Simulation summary

- MoPd4Pt (P2/m): r2SCAN meta-GGA states at Fermi level with spin-orbit coupling 0.86 per eV per atom
- CaZnSn2 (P4/mmm): r2SCAN meta-GGA states at Fermi level with spin-orbit coupling 0.39 per eV per atom
- BaOsH9 (P63/mmc): r2SCAN meta-GGA states at Fermi level with spin-orbit coupling 0.10 per eV per atom
- Hf3Ni2Ge3 (Cmcm): r2SCAN meta-GGA states at Fermi level with spin-orbit coupling 0.44 per eV per atom
- Hf4WIn3 (P4/mmm): r2SCAN meta-GGA states at Fermi level with spin-orbit coupling 0.74 per eV per atom
- W2B (I4/mcm): r2SCAN meta-GGA states at Fermi level with spin-orbit coupling 0.53 per eV per atom, cohesive energy with spin-orbit coupling 7.39 eV/atom
- Sr2Au3Ga (Fmmm): r2SCAN meta-GGA states at Fermi level with spin-orbit coupling 0.54 per eV per atom
- Ir3Sn4 (R-3m): r2SCAN meta-GGA states at Fermi level with spin-orbit coupling 0.42 per eV per atom